r²SCAN+rVV10 gives CdI2-type Se2Zr (at a temperature of 300 K) a median MFP of heat-carrying phonons of 53 nm, a v_median of heat-carrying phonons of 2.7 km s⁻¹ and a τ_median of heat-conducting phonons of 17 ps.

r2SCAN predicts that B3Ga2Li2O9Rb (P2/c) (at a temperature of 600 K) has a median MFP of heat-carrying phonons of 4.1 nm and a v_median of heat-carrying phonons of 2.2 km s⁻¹.

r²SCAN+rVV10 gives BrH2Sc (R-3m) (at a temperature of 300 K) a median MFP of heat-carrying phonons of 20 nm, a v_median of heat-carrying phonons of 2.8 km s⁻¹ and a τ_median of heat-conducting phonons of 6.9 ps.

r2SCAN gives ordered Hf0.125Ti0.875N (Fm-3m) (at a temperature of 300 K) a median MFP of heat-carrying phonons of 67 nm, a v_median of heat-carrying phonons of 4.4 km s⁻¹ and a τ_median of heat-conducting phonons of 18 ps.

r²SCAN+rVV10 predicts that RbCaSb (P4/nmm) (at 300 K) has a median MFP of heat-carrying phonons of 17 nm, a v_median of heat-carrying phonons of 1.7 km s⁻¹ and a τ_median of heat-conducting phonons of 9.3 ps.

r2SCAN predicts that FeGaIrTi (F-43m) (at a temperature of 300 K) has a median MFP of heat-carrying phonons of 59 nm, a v_median of heat-carrying phonons of 2.7 km s⁻¹ and a τ_median of heat-conducting phonons of 18 ps.

r²SCAN+rVV10 gives ordered CdTe0.75S0.25 (Pmn2_1) (at a temperature of 300 K) a median MFP of heat-carrying phonons of 130 nm, a v_median of heat-carrying phonons of 1.5 km s⁻¹ and a τ_median of heat-conducting phonons of 79 ps.

r²SCAN+U predicts that AlF6InV (P312) (at a temperature of 300 K) has a median MFP of heat-carrying phonons of 2.6 nm, a v_median of heat-carrying phonons of 1.8 km s⁻¹ and a τ_median of heat-conducting phonons of 1.4 ps.